Crystal & Space group & Functional & Result \\
\hline
Ca$_{3}$NF$_{3}$ & P2$_{1}$/m & r2SCAN meta-GGA & unit cell volume (Z = 2) 211.9 Å³ \\
Sc$_{2}$NiP & Amm2 & r2SCAN-L & unit cell volume 133.4 Å³; number of formula units Z 2 \\